We ran r2SCAN+rVV10 on CeI3Br (Cmcm) and found that its centre of gravity of the occupied Br 4p states with respect to the top of the valence band is -1.65 eV. When La2I3Cl3 (P-6) is calculated with r2SCAN+rVV10, the centre of gravity of the occupied Cl 3p states with respect to the top of the valence band is -2.51 eV. We ran r2SCAN+rVV10 on K4SnGeSe6 (P1) and found that its centre of gravity of the occupied Ge 4s states with respect to the top of the valence band is -8.99 eV, its 4p-projected electron count per Ge site in the occupied bands is 2.3, its 4p-projected electron count per Se site in the occupied bands is 4.8 and its centre of gravity of the occupied Se 4p states with respect to the top of the valence band is -1.32 eV. When Rb2CsBP2 (C2/c) is calculated with r2SCAN+rVV10, the centre of gravity of the occupied P 3p states with respect to the top of the valence band is -1.46 eV.